1. Ga8Pt6Si (space group R-3): hybrid DFT (HSE06) conventional cell volume (hexagonal axes, 45 atoms) 731.6 Å³
2. BaN3Nd3O (space group P4/mmm): DFT (r2SCAN) conventional cell volume 145.7 Å³, number of formula units Z 1, volume per atom 18.21 Å³
3. niobium oxide dibromide (space group C2): r2SCAN+D4 conventional cell volume 373.0 Å³, number of atoms in the cell 16
4. BeGeTe6W2 (space group P1): r2SCAN+rVV10 conventional cell volume (Z = 6) 1598 Å³